{"formula": "Sr₃ZnAl₃Si₂", "sg": "P6̄2m, hexagonal", "xc": "PBEsol+D3(BJ)", "unit-cell volume [Å³]": 194.4, "number of formula units Z": 1}
{"formula": "In₂Ga₂TeS₃", "sg": "R3m, rhombohedral", "xc": "PBE+D3(BJ)", "unit-cell volume (hexagonal axes, 24 atoms) [Å³]": 616.9, "volume per atom [Å³]": 25.70}